First-principles data

When a Ge-for-Si substitution (Ge_Si) in a-HfSiNO (atomic ratio Hf:Si:N:O = 18.2:18.2:18.2:45.5) (site average) is calculated with HSE06 (remark: this method failed its lab check in oxides; a learned potential made the glass), the effective Hubbard U in charge state -1 is -1.32 eV. When an interstitial C atom (Cᵢ) in a-ZrO (atomic ratio Zr:O = 33.3:66.7) (site average) is calculated with HSE06 (remark: this method failed its lab check; a learned potential made the glass), the effective Hubbard U in charge state -3 is -1.45 eV. We ran HSE06 on the O self-interstitial (Oᵢ) in a-AlNO (atomic ratio Al:N:O = 42.9:14.3:42.9) (site average) (remark: this method failed its lab check in oxides; a learned potential made the glass; only 2 of 6 sites gave a value) and found that its effective Hubbard U in charge state -1 is -0.74 eV. We ran HSE06 on a W-for-Si substitution (W_Si) in a-Si₃N₄ (site average) (remark: this method failed its lab check in oxides; a learned potential made the glass) and found that its effective Hubbard U in charge state +1 is 1.12 eV and its effective Hubbard U in charge state 0 is 0.85 eV. When a Pt-for-La substitution (Pt_La) in a-LaO (atomic ratio La:O = 40:60) (site average) is calculated with HSE06 (remark: this method failed its lab check; a learned potential made the glass), the effective Hubbard U in charge state 0 is -0.04 eV, the effective Hubbard U in charge state -1 is 1.47 eV and the effective Hubbard U in charge state -2 is -0.82 eV.